Crystal	Symmetry	Theory	Result
MnCuBi2O6	C2	r²SCAN+U	hole effective mass at 4° from the c axis 1.0 mₑ; hole eff. mass (b direction) 1.1 mₑ; effective hole mass along a direction tilted 4° from the normal to the b–c plane 2.3 mₑ
C8H12Br4CuN6	P21/c	r²SCAN+rVV10	m*_h (11° off [10−1]) 7.7 mₑ; m*_h (12° off [101]) 20 mₑ
NiPS3	C2/m	r²SCAN+rVV10	effective hole mass along a direction tilted 28° from the normal to the b–c plane 1.4 mₑ; hole eff. mass (b direction) 1.4 mₑ; hole effective mass at 28° from the c axis 6.9 mₑ
ZrMnSr2Se5	Cmc21	r²SCAN+rVV10	c-axis hole effective mass 1.1 mₑ; hole eff. mass (b direction) 2.1 mₑ; m*_h,a 8.7 mₑ